DFT results

r2SCAN+rVV10 predicts that In2SbTe5 [P1] (remark: the magnetic order is undecided) has a magnetic moment per atom of 0.02 Bohr magnetons per atom.
r2SCAN+U predicts that Cl9CoCu2Rb3 [P-3m1] has a magnetic moment per atom of 0.07 Bohr magnetons per atom.